| crystal | symmetry | observed | theory | remark | result |
|---|---|---|---|---|---|
| Cs8AuTl6In5 | #15 | - | r²SCAN+rVV10 | - | density 5.95 g/cm³; energy above competing phases 13 meV/atom; cohesive energy 2.14 eV/atom |
| Ta5Re2Os8Al5 | #123 | - | r²SCAN | - | density 16.39 g/cm³; energy above competing phases 60 meV/atom; cohesive energy 7.44 eV/atom; states at Fermi level 0.34 per eV per atom |
| amorphous Sb8Te82Se10 | - | - | r²SCAN+rVV10 | a learned potential made the glass | density 5.71 g/cm³ |
| Sb8Te3 | #166 | - | r²SCAN+rVV10 | - | density 6.48 g/cm³; energy above competing phases 4 meV/atom; cohesive energy 2.77 eV/atom; states at Fermi level 0.055 per eV per atom |
| amorphous Si93Mg7 oxynitride with 18% N | - | - | a learned potential | - | density 2.436 g/cm³; number density 73.221 atoms/nm³; mean coordination of the cations 4.032 |
| Ca4OsN4 | #2 | - | r²SCAN | - | density 4.94 g/cm³; energy above competing phases 92 meV/atom; cohesive energy 4.74 eV/atom |
| amorphous Ge7As21Se72 (at.%) | - | - | a learned potential | - | density 4.144 g/cm³; number density 32.124 atoms/nm³; mean coordination 2.354 |
| Co7Ni2Al | #10 | - | r²SCAN | - | density 8.33 g/cm³; energy above competing phases 84 meV/atom; cohesive energy 4.67 eV/atom; states at Fermi level 0.76 per eV per atom |
| Zr3Zn3N | #227 | - | r²SCAN | - | density 7.29 g/cm³; energy above competing phases -23 meV/atom; cohesive energy 4.60 eV/atom; states at Fermi level 0.54 per eV per atom |
| TiIn2 | P4/mmm | - | r²SCAN | - | density 7.03 g/cm³ |
| amorphous (ZnO)0.69(In2O3)0.129(SnO2)0.14(Ga2O3)0.041 | - | - | r²SCAN+rVV10 | a learned potential made the glass | density 5.998 g/cm³; Young's modulus 97.747 GPa; mean coordination of the cations 4.661; mean bond length 2.029 Å; formation energy -1.667 eV/atom |
| Co15Ni2Pd | #189 | - | r²SCAN | - | density 9.38 g/cm³; energy above competing phases 45 meV/atom; cohesive energy 4.65 eV/atom; states at Fermi level 0.83 per eV per atom |
| CsCl-type ScPt | - | - | r²SCAN | - | density 11.25 g/cm³; energy above competing phases 15 meV/atom; cohesive energy 6.15 eV/atom; states at Fermi level 0.54 per eV per atom |
| BiAl2S4 | #126 | - | r²SCAN | - | density 3.74 g/cm³; energy above competing phases -41 meV/atom; cohesive energy 4.07 eV/atom |
| CoPd2 | #71 | - | r²SCAN | - | density 10.85 g/cm³; energy above competing phases 32 meV/atom; cohesive energy 4.30 eV/atom; states at Fermi level 0.61 per eV per atom |
| Sc2Te5O13 | P-1 | - | r²SCAN+D4 | - | density 5.51 g/cm³; energy above competing phases -10 meV/atom |
| amorphous Sb25As12Se51S12 | - | - | r²SCAN+rVV10 | - | density 4.745 g/cm³; Young's modulus 19.007 GPa; mean bond length 2.540 Å; formation energy -0.119 eV/atom |
| LaTiSbO6 | P312 | - | r²SCAN | - | density 5.48 g/cm³; energy above competing phases 8 meV/atom; cohesive energy 5.98 eV/atom |
| MgHfGe3O9 | #2 | - | r²SCAN | - | density 6.65 g/cm³; energy above competing phases 99 meV/atom; cohesive energy 5.58 eV/atom |
| amorphous (ZrO2)0.66(HfO2)0.18(MgO)0.16 | - | - | r²SCAN+rVV10 | a learned potential made the glass | density 5.940 g/cm³; Young's modulus 138.070 GPa; mean coordination of the cations 6.194; mean bond length 2.110 Å; formation energy -3.579 eV/atom |
| amorphous Mn41Co40B19 (at.%) | - | - | r²SCAN | a learned potential made the glass | density 7.20 g/cm³ |
| NaH2N | #8 | NaH2N (orthorhombic, Fddd): density = 1.39 g/cm³ | HSE | - | density 1.641 g/cm³; mean distance to the nearest neighbour 1.361 Å; lattice constant a 6.132 Å; lattice constant b 4.058 Å; lattice constant c 3.340 Å; β of the conventional cell 108.2 ° |
| InAsSe | #62 | - | r²SCAN+rVV10 | - | density 5.19 g/cm³; energy above competing phases 47 meV/atom; cohesive energy 3.21 eV/atom |
| FeRuP3 | #36 | - | r²SCAN+rVV10 | - | density 6.03 g/cm³; energy above competing phases 165 meV/atom; cohesive energy 4.90 eV/atom; states at Fermi level 0.04 per eV per atom |
| YPd2Sn2 | #139 | - | r²SCAN | - | density 8.144 g/cm³; mean distance to the nearest neighbour 2.789 Å; lattice constant a 4.501 Å; lattice constant c 10.85 Å; mean distance from the Sn site to its 5 nearest neighbours 2.645 Å |
| CuTaO3 | #167 | - | r²SCAN+U | - | density 8.78 g/cm³; energy above competing phases 47 meV/atom |
| RuC4O4 | Ibam | - | r²SCAN+rVV10 | - | density 2.61 g/cm³; energy above competing phases 230 meV/atom; cohesive energy 6.13 eV/atom |
| LiMnP | #166 | LiMnP (LiMnP type, P4/nmm): density = 3.05 g/cm³ (measured density) | r²SCAN | - | density 3.15 g/cm³; energy above competing phases 28 meV/atom; cohesive energy 3.47 eV/atom |
| Ni2CuSn | #59 | - | r²SCAN | - | density 9.597 g/cm³; mean distance to the nearest neighbour 2.547 Å; lattice constant a 4.296 Å; lattice constant b 5.435 Å; lattice constant c 4.441 Å; shortest distance from Sn to another atom 2.586 Å |
| amorphous Fe45Al20Co20B15 (at.%) | - | - | r²SCAN | a learned potential made the glass | density 6.54 g/cm³ |
| Ti3AgN | Pm-3m | - | r²SCAN | - | density 6.24 g/cm³ |
| Ga2VO4 | #74 | - | r²SCAN | - | density 5.80 g/cm³; energy above competing phases 73 meV/atom; cohesive energy 5.24 eV/atom; states at Fermi level 0.11 per eV per atom |